Calculated properties

- Sr2Pt2Bi3 (C2/m): r²SCAN+rVV10 Fermi-level density of states 0.56 per eV per atom
- SnS2 (P21): DFT-PBEsol atomic volume 28.3 Å³ per atom
- monoclinic TiPd4Pt (C2/m): DFT (r2SCAN) real part ε_1 of the complex permittivity for 633 nm light -6.7, Im(ε) at 633 nm 37
- tetragonal NbV2Mo3 (P4/mmm): DFT (r2SCAN) C11 388 GPa, C12 152 GPa, C13 153 GPa, C33 396 GPa, C44 40.9 GPa, C66 40.2 GPa
- tetragonal Sc2RhPt (P4/mmm): DFT (r2SCAN) lightness in the CIE L*a*b* color space 75, a* value 8, CIELAB b* 30, CIELAB chroma C* 31
- monoclinic GaZr5S8 (C2/m): DFT (r2SCAN) unscreened plasma energy of the conduction electrons 1.84 eV, smallest principal value of unscreened ħω_p 1.15 eV, lowest plasmon energy ħω_pl 19.49 eV, percentage of solar radiation absorbed by an opaque slab 61 %, VLT (10 nm film) 65 %, width of the hyperbolic region 0.00 eV
- Sr3GaN3 (P63/m), Li on Sr's site: r²SCAN with HSE06 band edges zero-phonon line (ZPL) for electron capture at q = 0 0.83 eV, lattice reorganization energy λ (e⁻ capture, initial q = 0) 0.30 eV, mean phonon energy E_ph for capture of an electron by the 0 charge state 44 meV, Huang–Rhys factor (lower bound) for electron capture in the 0 charge state 6.9, classical CC-diagram barrier to nonradiative electron trapping by a defect of charge 0 0.23 eV, vertical emission energy for radiative electron capture by the 0 state 0.52 eV
- Ta2Co6B (Fm-3m), (111) surface, 8.5 Å film: DFT (r2SCAN) (remark: doubtful) surface energy σ 2.61 J/m²
- AgPbOBr (P4/nmm): r²SCAN+rVV10 energy above the convex hull 86 meV/atom, E_coh 3.43 eV atom⁻¹, ρ 6.46 g/cm³, ΔE_f with SOC -0.716 eV atom⁻¹
- tetragonal La2Zn (P4/mmm): DFT (r2SCAN) heat of formation -0.23 eV atom⁻¹
- trigonal RbBaCrCl6 (P-31c): r²SCAN+U+rVV10 spin splitting between the valence band edges 0.06 eV, opposite-spin CBM relative to the overall CBM 1.33 eV
- F-43m indium phosphide (110) covered by Pm-3m CoGa(110): r²SCAN+rVV10 minimum distance across the interface d_min 2.22 Å, interface dipole 0.80 eV
- orthorhombic ordered SnAs1.5P0.5 (Pbam): strained cells' levels (r²SCAN, without spin-orbit coupling) valence-band deformation potential 1.9 eV
- monoclinic KCuPdSe5 (P2_1/m): hybrid DFT (HSE06) calculated E_g (direct) 1.89 eV, bandgap calculated with spin–orbit coupling (SOC) 1.78 eV
- orthorhombic Bi2W2O9 (Pbcn): hybrid DFT (HSE06) calculated E_g (direct) 3.64 eV, bandgap calculated with spin–orbit coupling (SOC) 3.51 eV [observed: Bi2W2O9 (aurivillius-like): band gap 3.0 eV]
- monoclinic W2OF8 (C2/m), +3.6% (001) biaxial strain: rVV10 average DOS within approximately ±0.4 eV of the Fermi level 0.491 states/eV per atom, strain energy 2.456 meV/atom, mean in-plane stress (negative in compression) 0.618 GPa
- trigonal Ca3Th3F16(01-11) slab (P321): r²SCAN+rVV10 surface energy σ 0.76 J/m²
- CaHPO4 (P1), electrons: r²SCAN+SOC (PF/τ)_max (300 K) 3.0 ×10¹⁰ W/(m K² s), (PF/τ)_max (600 K) 8.3 ×10¹⁰ W/(m K² s), (PF/τ)_max (900 K) 15 ×10¹⁰ W/(m K² s)
- monoclinic Tl3CeY2Se6 (C2/m): hybrid DFT (HSE06) calculated energy band gap 1.86 eV
- tetragonal AgZn2GaS4 (I-42m): DFT (r2SCAN) K_0 74 GPa
- rhombohedral Sr3BiRhO6 (R-3c), calculated at 300 K: DFT (r2SCAN) cutoff frequency for 50% of the phonon heat transport in 100 nm grains 65 cm-1, cutoff frequency for 90% of the phonon heat transport in 100 nm grains 220 cm-1
- orthorhombic Pb2TiVO6(010) slab (Ima2): r²SCAN+U surface energy σ 0.73 J/m²
- tetragonal Mn13Fe3 (P4/mmm): DFT (r2SCAN) maximum on-site magnetic moment 3.84 μB, volume magnetization μ_0M 1.14 T, Fermi-level spin polarization magnitude 78 %
- rhombohedral Ba2Pd6SbP (R-3m): DFT (r2SCAN) shear elastic modulus 26.4 GPa, modulus of elasticity 72.0 GPa, lateral contraction ratio ν 0.37, ρ 7.98 g/cm³, bulk modulus B 89.0 GPa, elastic anisotropy index Aᵁ 0.79
- trigonal IrCu4Ag (P3m1): DFT-PBEsol K_0 185 GPa
- In2Te2BrI (Cm): PET-OMat-S+D3(BJ) (machine-learned potential) lowest optical phonon frequency at Γ (imaginary shown as negative) 20.61 cm-1
- orthorhombic Cs2TeCl (Cmcm): hybrid DFT (HSE06) bandgap calculated with spin–orbit coupling (SOC) 0.00 eV
- Pnnm NiSb2(110) on I-42d ZnGeAs2(110): r²SCAN+rVV10 with HSE06 band edges (remark: this method failed a lab check: a barrier's change between two metals on one substrate) Schottky barrier height for electrons 0.662 eV, Schottky barrier height for holes 0.359 eV
- orthorhombic Na3Eu(CO3)3 (Ama2): r²SCAN and HSE06 C44 33.2 GPa, C55 27.3 GPa, C66 26.8 GPa
- LiVSeS (P-3m1): DFT (r2SCAN) m_e* 2.40 m₀
- orthorhombic ordered Sc7Hf0.5Zr0.5 (Amm2): DFT (r2SCAN) Sc 3d PDOS at E_F (states/eV/Sc atom) 0.71, Hf 5d PDOS at E_F (states/eV/Hf atom) 1.01, Zr 4d PDOS at E_F (states/eV/Zr atom) 0.91
- tetragonal VW4Si10 (I4/mmm): DFT (r2SCAN) ħΩ_p 2.7 eV, v_F,rms 0.48 ×10⁶ m/s, logarithmic average phonon frequency ω_log 30 meV, coupling-weighted RMS phonon energy 35 meV, λ⟨ω²⟩ 210 meV², energy below which phonons contribute 50% of the EPC constant λ 35 meV